DFT results

compound  symmetry  case  method  remark  result
CsIrV2O8 (cesium iridium vanadium oxide)  P-3  -  r²SCAN  -  spontaneous magnetization 0.11 T; degree of spin polarisation at the Fermi energy -100 %
Y-Ni-Rh compound Y3NiRh2  P-3m1  (01-11) surface, spin polarization neglected  r²SCAN  -  surface energy σ 1.3 J m⁻²
HfTi2O6 (hafnium titanium oxide)  C2  -  r2SCAN+D3(BJ)-ATM  doubtful: it includes the strain energy of another functional's geometry  ΔE_f -3.4 eV/atom
Sc-Zr-Ag compound ScZrAg2  P4mm  -  r²SCAN  -  ε_1 at 633 nm -0.18; imaginary relative permittivity (2nk) at 633 nm 24
Ba-Au-Zn-Al compound BaAu2ZnAl  I-4m2  -  r²SCAN  -  elastic constant C11 84.1 GPa; elastic constant C12 52.4 GPa; elastic constant C13 50.1 GPa; elastic constant C33 64.6 GPa; elastic constant C44 28.4 GPa; elastic constant C66 5.4 GPa
InAl2P2As  P3m1  -  DFT-LDA  doubtful: it includes the strain energy of another functional's geometry  ΔE_f -0.4 eV/atom
La-Fe-Ga compound La12Fe6Ga  Im-3  -  r²SCAN  -  theoretical band gap 0.0 eV
K4CaU3O12  Im-3m  -  r²SCAN  -  frequency of the strongest IR mode 464 cm-1; intensity of the strongest infrared line 13219 km/mol; ΣI_IR 23008 km/mol; highest infrared-active longitudinal optical mode frequency 755 cm-1